Calculated properties

[DFT (PBEsol)] RbCuF6 in R-3m, on the lattice of RbAgF6 (remark: doubtful): hole mass (harmonic mean over directions) = 4.883 m_e
[DFT (r2SCAN)] BeMnTe2 in I-42d (remark: not the ground state): hole mass (harmonic mean over directions) = 0.307 m_e, largest spin moment on one atom = 4.416 μB
[r²SCAN+D3(BJ)] LiInO2 (lithium indium oxide) in I-42d: hole mass (harmonic mean over directions) = 0.916 m_e
[DFT (LDA)] SiTeS in Ima2: hole mass (harmonic mean over directions) = 0.785 m_e, highest zone-centre vibration of the computed cell = 549.4 cm⁻¹
[rSCAN] Na2Li2SrP2 in R-3m: hole mass (harmonic mean over directions) = 0.481 m_e
[mBEEF] LiScSSe in P3m1: hole mass (harmonic mean over directions) = 0.480 m_e
[rev-vdW-DF2] SrAu2F12 (strontium hexafluoroaurate) in P-4m2 (remark: doubtful): hole mass (harmonic mean over directions) = 4.211 m_e
[DFT (r2SCAN)] YAlGeO5 in Pbam (remark: doubtful): hole mass (harmonic mean over directions) = 1.739 m_e
[GFN1-xTB (tight binding)] Si2CN4 in Aea2, +1% uniaxial strain along [010], other dimensions held (remark: doubtful): hole mass (harmonic mean over directions) = 2.727 m_e
[r²SCAN+rVV10] Sc2SnSi3O11 in P1 (remark: doubtful): hole mass (harmonic mean over directions) = 5.031 m_e
[DFT (PBEsol)] Lu2Bi4O9 in C2, constrained to the La2Bi4O9 lattice (remark: doubtful): hole mass (harmonic mean over directions) = 2.942 m_e
[rVV10] Rb2CdSnCl6 in R-3: hole mass (harmonic mean over directions) = 0.852 m_e
[DFT (PBEsol)] BaSrTl2I6 in R3, +4.5% uniaxial deformation along [0001], cell otherwise fixed: hole mass (harmonic mean over directions) = 0.890 m_e, median energy of the optical transitions = 5.495 eV, energy relative to the unstrained cell = 4.150 meV/atom, uniaxial stress, positive in tension = 0.653 GPa
[AK13] scheelite strontium tungstate, [110] axis strained uniaxially by -3% (remark: doubtful): hole mass (harmonic mean over directions) = 3.014 m_e
[r²SCAN+rVV10] Hf2Ni2AlSb in I-42d (remark: doubtful): hole mass (harmonic mean over directions) = 0.895 m_e
[DFT (PBEsol)] Ag2GeS3 in Cmc2_1, +0.8% (100) biaxial strain: hole mass (harmonic mean over directions) = 0.848 m_e, energy relative to the unstrained cell = 0.657 meV/atom, mean in-plane stress, positive in tension = 0.650 GPa